First-principles data

Compound  Symmetry  Case  Method  Remark  Defect formation energy E^f for a mid-gap Fermi level [eV]
monoclinic ordered Ga0.25Al0.75N  Cm  nitrogen-on-aluminum antisite defect, under growth conditions most conducive to the defect, on the 2a site at (0.5, 0, 0.5)  r2SCAN with HSE06 band edges  further charges may be stable  9.13
Ag2Ga2TeS3  C2  Ga on Ag's site, in the growth that favours it most  r2SCAN with HSE06 band edges  further charges may be stable  1.05
CdZnSe2  I-42d  interstitial H, in the growth that favours it most  r2SCAN+rVV10 with HSE06 band edges  -  1.70
PtSiSb  Pbca  Te on Sb's site, in the growth that favours it most  r2SCAN with HSE06 band edges  -  0.30
orthorhombic Ca4CN4  Pnma  calcium vacancy, Wyckoff 4c, x = 0.38, y = 0.25, z = 0.88, in the chemical potential limit that most favors the defect  r2SCAN with HSE06 band edges  -  2.84
Hg2ZnTe3  Cc  N on Te's site, site 4a at 0.12 0.43 0.36, in the growth that favours it most  r2SCAN+rVV10 with HSE06 band edges  -  3.41
inverse spinel MgGa2O4  Imma  Zn on Ga's site, site 4e at 0 0.25 0.63, in the growth that favours it most  r2SCAN with HSE06 band edges  further charges may be stable  0.85
orthorhombic WSr3N4  Pmn2_1  carbon-for-nitrogen substitution, 4b site (0.2, 0.69, 0.55), under growth conditions most favorable to the defect  r2SCAN with HSE06 band edges  further charges may be stable  2.10
tetragonal BeAg2GeS4  I-4  lithium-for-beryllium substitution, at the allowed chemical potentials that minimize its formation energy  r2SCAN with HSE06 band edges  -  0.05
SrLa2O4  Fd-3m  Pr on La's site, in the growth that favours it most  r2SCAN with HSE06 band edges  -  -0.05
triclinic Pr3Rb3P4S16  P-1  magnesium-for-praseodymium substitution, 2i site, fractional coordinates 0.25, 0.47, 1.0, growth regime where this defect forms most readily  r2SCAN+rVV10 with HSE06 band edges  further charges may be stable  -0.13
wurtzite-derived magnesium germanium nitride  -  nitrogen self-interstitial, at the allowed chemical potentials that minimize its formation energy  r2SCAN with HSE06 band edges  -  5.07
double perovskite ScCa2SbO6  -  lanthanum-for-calcium substitution, at the allowed chemical potentials that minimize its formation energy  r2SCAN with HSE06 band edges  -  -0.28
MgO  Fm-3m  Tm on Mg's site, in the growth that favours it most  r2SCAN with HSE06 band edges  further charges may be stable  0.05
MgB9N  R-3m  N vacancy, in the growth that favours it most  r2SCAN with HSE06 band edges  further charges may be stable  1.72
orthorhombic HgMg2S3  Fdd2  nitrogen-for-sulfur substitution, 16b site (0, 0.25, 0.37), under growth conditions most favorable to the defect  r2SCAN with HSE06 band edges  further charges may be stable  3.63